Ga2AlSb3 [C2221] was studied in DFT (PBEsol), where its min. optical phonon freq. at Γ (imag. as negative) equals 50.33 cm^-1, its average κ$_L$ at 300 K equals 28.33 W/m-K and its orientation-averaged phonon thermal conductivity at 300 K for isotopically pure material equals 28.92 W/m-K. Co5 Nb1 [#189] (on the lattice of MnCo5) was studied in r2SCAN meta-GGA (remark: doubtful), where its min. optical phonon freq. at Γ (imag. as negative) equals 129.9 cm^-1. Within DFT (PBEsol), Ag2 Ba1 P2 Sr1 [#164] (-3.6% biaxial strain in the (0001) plane, other dimensions held) is found to have a min. optical phonon freq. at Γ (imag. as negative) of 86.72 cm^-1. Within DFT (PBEsol), TaCoRh [C2/m] is found to have a min. optical phonon freq. at Γ (imag. as negative) of 106.9 cm^-1. MnCo [Pmma] was studied in MEAM (force field), where its min. optical phonon freq. at Γ (imag. as negative) equals 127.1 cm^-1. Within DFT (PBEsol), Ba1 O2 Pb1 [#123] is found to have a min. optical phonon freq. at Γ (imag. as negative) of -245.2 cm^-1. RbAgS [P-6m2] was studied in DFT (PBEsol), where its min. optical phonon freq. at Γ (imag. as negative) equals 76.76 cm^-1. Ag1 C2 K1 [#123] was studied in vdW-DF2, where its min. optical phonon freq. at Γ (imag. as negative) equals 63.69 cm^-1. Within DFT (PBEsol), N1 Ni1 Si1 Sr1 [#129] is found to have a min. optical phonon freq. at Γ (imag. as negative) of 109.3 cm^-1, an ab-plane electron-phonon resistivity at 300 K of 32.03 uOhm cm, a ρ$_{ph}$(300 K) along c of 96.59 uOhm cm, a λ$_{ep}$ of 0.342 and a mean free path l$_e$ of conduction electrons at 300 K of 5.768 nm. In1 Sr1 Zn2 [#216] was studied in DFT (PBEsol), where its min. optical phonon freq. at Γ (imag. as negative) equals 74.91 cm^-1. Within HSE06 hybrid DFT, V3Sb [Pm-3n] (on the lattice of V3Ge) is found to have a min. optical phonon freq. at Γ (imag. as negative) of 129.8 cm^-1. Within SevenNet-l3i5 (machine-learned potential), Mo2Si3C5 [R3m] (-1.5% uniaxial strain along [0001], other dimensions held) is found to have a min. optical phonon freq. at Γ (imag. as negative) of 58.01 cm^-1. cubic perovskite CsMgCl$_3$ was studied in PBEsol+D3(BJ), where its min. optical phonon freq. at Γ (imag. as negative) equals 85.58 cm^-1. Br2 Cl1 H1 Tl4 [#10] was studied in DFT (PBEsol), where its min. optical phonon freq. at Γ (imag. as negative) equals -156.8 cm^-1, its mean high-frequency relative permittivity equals 6.480 and its polarization-averaged long-wavelength refractive index equals 2.546. C1 Sc3 Zn1 [#221] was studied in DFT (PBEsol), where its min. optical phonon freq. at Γ (imag. as negative) equals 114.3 cm^-1. Within HSEsol, BaAg2Sn3 [P6/mmm] is found to have a min. optical phonon freq. at Γ (imag. as negative) of 45.27 cm^-1.